Ba2SrSnTe4 (Amm2) was studied in r²SCAN, where its formation energy from the elements equals -1.6 eV atom⁻¹. TiMn2Pt3 (Cmmm) was studied in DFT-LDA (remark: not the ground state), where its density of states within about 0.4 eV of the Fermi energy equals 0.814 states/eV per atom, its spin polarization near the Fermi level equals -20.12 % and its max. atomic spin moment m$_{s}$ equals 3.615 Bohr magnetons. orthorhombic Ti$_{4}$Sn$_{2}$N (No. 55) was studied in r²SCAN, where its average interband dielectric loss factor ε″ over the 800–2500 nm band equals 26. Within r2SCAN+rVV10, amorphous Al$_{0.71}$La$_{0.15}$Ba$_{0.14}$O$_{0.838}$N$_{0.394}$ (remark: a learned potential made the glass; this method failed its lab check; its conductivities tend to be low) is found to have a k$_{AF}$ (T = 600 K) of 0.965 W/m·K. Ca3BeN2O (P4/mmm) (on the lattice of Sr3BeN2O) was studied in TPSS, where its calculated smallest direct gap equals 0.894 eV. tetragonal Ag$_{2}$ZnSiTe$_{4}$ (No. 82) was studied in AMSET without the carriers' screening of phonons (r2SCAN's bands fitted to HSE06's, with spin-orbit coupling), where its POP share of the total electron scattering rate at 300 K (pure crystal) equals 87 %, its thermoelectric power factor (PF) anisotropy ratio, best/worst axis, with electron doping optimised for the best axis (AMSET, T = 300 K) equals 1.6, its maximum n-type power factor along the best axis at 300 K (AMSET) equals 12.9 μW/(cm K²), its σ (AMSET, n$_{e}$ = 10¹⁹ cm⁻³, T = 300 K) equals 254 S/cm and its electron mobility at n = 10¹⁹ cm⁻³ and 300 K (AMSET) equals 159 cm2/V·s. Fm-3m RbCl(100) on I4/mmm Li2CN2(101) was studied in r2SCAN+rVV10, where its work of separation W$_{sep}$ equals 0.385 J m-2, its shortest film–substrate distance equals 2.44 Å and its interface dipole Δ equals -0.308 eV. Within RPA+ on r2SCAN's orbitals, gold hopping between interstitial positions in MgO (rock-salt, charge state +1) (remark: this method missed its lab check) is found to have a ΔE$_{m}$ for three-dimensional migration of 0.34 eV. Within r2SCAN+rVV10, a cubic strontium oxide (100)/hexagonal lithium phosphide (0001) stack, lattice match 2 is found to have a work of separation W$_{sep}$ of 1.12 J m-2, a shortest film–substrate distance of 1.82 Å and an interface dipole Δ of -0.804 eV. Within r²SCAN, orthorhombic Y$_{3}$RhIr$_{2}$ (No. 65) is found to have a theoretical density of 10.5 g/cc and a bulk modulus (K) of 129 GPa. antiperovskite Ho$_{3}$AlC was studied in r2SCAN + SOC (remark: The undoped crystal's own electrons and holes change the coefficient by 10 μV/K or more up to 10²⁰ per cm³ at 300 K, up to 10²¹ at 600 K and up to 10²¹ at 900 K, and the second set's often at heavier doping and lower temperature too. Those values, of which some even have their sign reversed, hang on the overlap, and on giving electrons and holes the same relaxation time. r2SCAN can close a real gap. In the DFT code and without spin-orbit coupling, HSE06 gives these bands no gap), where its thermoelectric power of the undoped crystal at 300 K with density-of-states scattering equals -2 μV K⁻¹, its thermoelectric power of the undoped crystal at 600 K with density-of-states scattering equals -23 μV K⁻¹ and its thermoelectric power of the undoped crystal at 900 K with density-of-states scattering equals -42 μV K⁻¹. In6GaNAs6 (R3m) was studied in PET-OMAD-S (machine-learned potential), where its lowest Γ-point phonon frequency excluding acoustic modes (imaginary reported as negative) equals -94.09 1/cm. Within r2SCAN+rVV10, a hexagonal Ta$_{2}$GaC (0001)/rutile iridium oxide (101) stack is found to have a work of separation W$_{sep}$ of 5.83 J m-2, a shortest film–substrate distance of 1.93 Å and a CPD of -0.309 eV. a wolframite nickel tungstate (120)/hexagonal barium nickelate (10-10) stack was studied in r2SCAN+rVV10, where its work of separation W$_{sep}$ equals 0.986 J m-2, its shortest film–substrate distance equals 2.02 Å and its interface dipole Δ equals 3.03 eV. monoclinic ordered LiBr$_{0.2}$Cl$_{0.8}$ (No. 12) was studied in r²SCAN, where its m$_{h}$* along b equals 0.44 m0, its hole eff. mass (4° from a) equals 9.3 m0 and its m* of holes at 4° from the normal to (001) equals 22 m0. tetragonal Ba$_{2}$AgInO$_{4}$ (No. 123) was studied in r²SCAN, where its K/G equals 3.21, its longitudinal sound velocity v$_{L}$ equals 4.46 km s⁻¹, its sound velocity v$_{T}$ (shear mode) equals 2.09 km s⁻¹, its average sound velocity equals 2.36 km s⁻¹, its θ$_{D}$ equals 265 K and its theoretical minimum κ$_{L}$ equals 0.69 W/m·K.